{"compound": "Ba₂Ca₂Hf₂O₉", "space_group": "P2₁, No. 4", "method": "r2SCAN", "volume [Å3/atom]": 15.0}
{"compound": "MnNi₂TeO₆", "space_group": "R3, No. 146", "method": "r2SCAN", "volume [Å3/atom]": 10.7}